Simulation summary

hybrid DFT (HSE06) run on CuAuAl2Te4 (I-4) finished: calculated bandgap energy = 1.80 eV
DFT (r2SCAN) run on BiAlSbO6 (P-31c) finished: electric field gradient (EFG) Vzz at bismuth nuclei = -7.35 ×10²¹ V/m², electric field gradient asymmetry η at the bismuth nucleus = 0.00, magnitude of the Bi quadrupole coupling constant = 75.0 MHz, highest ν_NQR(Bi) = 12.5 MHz, electric field gradient (EFG) Vzz at aluminum nuclei = 0.65 ×10²¹ V/m², electric field gradient asymmetry η at the aluminum nucleus = 0.00
hybrid DFT (HSE06) run on TlCu(SeO4)(OH) (P2_1/m) finished: calculated smallest valence-to-conduction band separation at the same k-point = 4.06 eV, calculated band gap in the presence of spin-orbit coupling = 3.83 eV
DFT (r2SCAN) run on Ce4Si3S12 (R3c) finished: Ce 5d orbital occupancy per atom = 1.6, Ce 4f orbital occupancy per atom = 1.2, Ce 4f-band center vs. VBM (occupied states) = -0.28 eV, Si 3p orbital occupancy per atom = 2.1, S 3p orbital occupancy per atom = 4.6, S 3p-band center vs. VBM (occupied states) = -3.21 eV
DFT (r2SCAN) run on Zn2WMoN4 (P-6m2) finished: modulus of rigidity (G) = 123 GPa, Young's modulus (Y) = 323 GPa, Poisson ratio = 0.31, mass density = 9.88 g/cm3, bulk modulus of elasticity = 281 GPa, Ranganathan–Ostoja-Starzewski anisotropy index = 1.5
DFT (r2SCAN) run on ScGa7N8 (Cm) finished: mh* (3° from a) = 1.4 m_0, hole effective mass along the b axis = 2.0 m_0, mh at 3° to the (001) plane normal = 2.2 m_0
DFT (r2SCAN) run on YHf2B6 (P6/mmm) finished: net magnetization = 0.00 μB/atom
DFT (r2SCAN) run on BaZn2GaAl (I-4m2) finished: Fermi-level DOS projected onto Ba 5d orbitals (per eV per Ba atom) = 0.62, Fermi-level DOS projected onto Zn 3d orbitals (per eV per Zn atom) = 0.012, Fermi-level DOS projected onto Ga 4s orbitals (per eV per Ga atom) = 0.051, Fermi-level DOS projected onto Ga 4p orbitals (per eV per Ga atom) = 0.43, Fermi-level DOS projected onto Al 3p orbitals (per eV per Al atom) = 0.44
r²SCAN + spin-orbit coupling run on Ba2GaSnP (P21/m), holes (remark: The undoped crystal's own electrons and holes change the coefficient by 10 μV/K or more up to 10¹⁹ per cm³ at 300 K, up to 10²⁰ at 600 K and up to 10²⁰ at 900 K, and the second set's often at heavier doping and lower temperature too. Those values hang on the gap, and on giving electrons and holes the same relaxation time. r2SCAN usually makes a gap too narrow. HSE06 gives these bands a gap of 0.25 eV) finished: Seebeck coefficient S at T = 300 K and doping concentration 1e+18 cm⁻³ = 49 μV K⁻¹, Seebeck coefficient S at T = 300 K and doping concentration 1e+19 cm⁻³ = 115 μV K⁻¹, Seebeck coefficient S at T = 300 K and doping concentration 1e+20 cm⁻³ = 70 μV K⁻¹, Seebeck coefficient S at T = 300 K and doping concentration 1e+21 cm⁻³ = 18 μV K⁻¹
hybrid DFT (HSE06) run on Li2MoO4 (R-3), (21-31) surface, ending in Li over Li and O, from the bulk band edges finished: CBM depth below vacuum = 2.26 eV
HSE06 + spin-orbit coupling run on AgBSe2 (P-1), p-type conduction finished: Seebeck coefficient S at T = 300 K and doping concentration 1e+18 cm⁻³ = 515 μV K⁻¹, Seebeck coefficient S at T = 300 K and doping concentration 1e+19 cm⁻³ = 320 μV K⁻¹, Seebeck coefficient S at T = 300 K and doping concentration 1e+20 cm⁻³ = 146 μV K⁻¹, Seebeck coefficient S at T = 300 K and doping concentration 1e+21 cm⁻³ = 46 μV K⁻¹
r²SCAN+rVV10 run on germanium monoselenide (R-3m) finished: modulus of rigidity (G) = 14 GPa, Young's modulus (Y) = 36 GPa
DFT (r2SCAN) run on Sc2Fe3Al(11-23) (P6_3/mmc) finished: specific surface energy = 1.92 J m-2
r²SCAN shifted to the HSE06 gap run on AgPd2F6 (C2/m) finished: RI (long-wavelength limit) = 2.10, ε∞ = 4.40, RI at 589 nm = 2.14, Δn (long-wavelength limit) = 0.463, birefringence at a wavelength of 589 nm = 1.984, absorption threshold for vertical transitions at α = 1 μm⁻¹ = 1.69 eV
DFT (r2SCAN) run on Sc9ZrIn2 (P4/mmm) finished: number of interstitial electrons per formula unit = 0.27
r²SCAN+SOC run on Y8AsP3Te4 (R-3m), Lu substitutional on Y (Lu_{Y}) (next to 1 As, 2 P and 3 Te), site fraction 1/16 finished: electronic DOS in a window of about ±0.4 eV centered on the Fermi energy = 0.346 states/eV per atom
DFT (r2SCAN) run on TaNbMnRu (P4mm) finished: imaginary dielectric function ε2 (interband only) at 3 eV = 26, imaginary dielectric function ε2 (interband only) at 5 eV = 17
DFT (r2SCAN) run on Zr2PtP (P2_1/m) finished: imaginary dielectric function ε2 (interband only) at 3 eV = 16, imaginary dielectric function ε2 (interband only) at 5 eV = 11
r²SCAN with HSE06 band edges run on IrPS (P2_13), vacant P site (Va_{P}) finished: ZPL energy for electron capture by the +1 charge state = 1.54 eV, lattice reorganization energy λ (e⁻ capture, initial q = +1) = 0.10 eV, luminescence peak if a centre of charge +1 captures an electron radiatively = 1.45 eV, photoluminescence linewidth at 300 K for recombination of a conduction-band electron with the defect in charge state +1 = 0.17 eV
DFT (r2SCAN) run on DyVB4 (Pbam) finished: color coordinate L* = 74, a* (CIELAB colour) = 0.00, yellowness (b*) = 1, chroma C* = 1
r²SCAN, with independent particles run on Bi4Ta6Nb12O13 (P4/mmm) finished: thin-film extinction coefficient (k) at λ = 193 nm = 2.01, 193 nm refractive index (RI) of the film = 1.57, thickness needed to block 193 nm light to OD 3 = 54 nm
r²SCAN+U run on CoFe3Cr2(PO4)6 (R3) finished: energy above the hull (EAH) = 53 meV per atom, mass density = 3.55 g/cm3
DFT (r2SCAN) run on Cr4Rh5Ir4 (I4/m) finished: electric field gradient (EFG) Vzz at chromium nuclei = -0.87 ×10²¹ V/m², electric field gradient asymmetry η at the chromium nucleus = 0.36, magnitude of the Cr quadrupole coupling constant = 3.14 MHz, highest ν_NQR(Cr) = 1.60 MHz
DFT (r2SCAN) run on B4N2PAs (Cm) finished: electron effective mass m* = 0.26 m_0
hybrid DFT (HSE06) run on BaTeS3 (Pnma), vacant Te site (Va_{Te}) finished: trap level Et − Ev (+1/+2) = 0.56 eV, trap depth Ec − Et (+1/+2) = 2.13 eV, trap level Et − Ev (0/+1) = 0.78 eV, trap depth Ec − Et (0/+1) = 1.90 eV, trap level Et − Ev (-2/0) = 2.05 eV, trap depth Ec − Et (-2/0) = 0.63 eV
r²SCAN+rVV10 run on orthorhombic PbO(100) on top of cubic Ba2MgWO6(111) finished: work of separation (WoS) = 0.728 J m-2, smallest cross-interface atomic separation = 2.00 Å, interfacial dipole energy = 0.937 eV
DFT (r2SCAN) run on Mn2CrSe4 (P1) finished: Cr 3d orbital occupancy per atom = 4.8, Cr 3d-band center vs. EF (occupied states) = -2.26 eV, Mn 3d orbital occupancy per atom = 5.4, Mn 3d-band center vs. EF (occupied states) = -3.48 eV, Se 4p orbital occupancy per atom = 4.6, Se 4p-band center vs. EF (occupied states) = -3.28 eV
DFT (r2SCAN) run on Cu2HgSiSe0.417S3.583 (Pmn2_1), chemically disordered alloy finished: cell volume per atom = 19.5 Å3/atom
DFT (r2SCAN) run on Ta/BeTe(001) contact finished: interface energy per unit area = 1.14 J m-2
hybrid DFT (HSE06) run on KCdAu3(CN)6 (P312) finished: calculated smallest valence-to-conduction band separation at the same k-point = 2.97 eV, calculated band gap in the presence of spin-orbit coupling = 2.67 eV, calculated spin-orbit-corrected direct band-gap energy = 2.67 eV
DFT (r2SCAN) run on Mg2IrPd (P4/mmm) finished: DOS(EF) = 0.28 per eV per atom
r²SCAN+rVV10 run on CsZnUTe3 (Cmcm) finished: electron effective mass for density of states calculations = 0.60 m_0, effective DOS Nc (T = 300 K) = 1.2e+19 per cm³, energy separation to the next conduction band of the same spin = 0.14 eV, energy separation to the opposite-spin conduction band minimum = 0.27 eV, effective mass of a hole (m*h) = 1.6 m_0, effective hole mass for density of states calculations = 2.3 m_0